DFT results

DFT (PBEsol) gives spinel CdAl2O4 a unit cell volume of 591.5 Å³ and a number of formula units Z of 8.
r2SCAN meta-GGA gives KLiCd2BiSb (Amm2) a unit cell volume of 360.4 Å³ and a number of atoms in the cell of 12.
r2SCAN meta-GGA gives Ca3BaO (Pm-3m) a unit cell volume (5 atoms) of 153.3 Å³.
r2SCAN+rVV10 predicts that Na6Ge2Se7 (C2/c) has a unit cell volume of 1549 Å³ and a number of formula units Z of 4.
PET-OMat-S (machine-learned potential) predicts that Y2Zr2N3 (C2/m) has a unit cell volume (14 atoms) of 218.1 Å³.
r2SCAN+rVV10 predicts that C18H18FNO (P-1) has a unit cell volume of 669.2 Å³ and a number of formula units Z of 2.
HSE06 hybrid DFT predicts that Pb2Sb2O4ICl (Amm2) has a unit cell volume (20 atoms) of 422.8 Å³ and a volume per atom of 21.14 Å³.
r2SCAN+rVV10 predicts that AgIn5Te8 (P-42m) has a unit cell volume of 488.9 Å³, a number of formula units Z of 1 and a volume per atom of 34.92 Å³.
DFT-LDA predicts that IrRhCuSi (F-43m) has a unit cell volume (16 atoms) of 197.0 Å³ and a volume per atom of 12.31 Å³.
r2SCAN meta-GGA gives Ca2IrInN (P4/mmm) a unit cell volume of 99.82 Å³ and a number of atoms in the cell of 5.
GFN1-xTB (tight binding) gives InGa5P3SbAs2 (Pm) a unit cell volume (12 atoms) of 289.9 Å³.
r2SCAN meta-GGA gives Sc6Mg2Co (Amm2) a unit cell volume (Z = 2) of 412.0 Å³.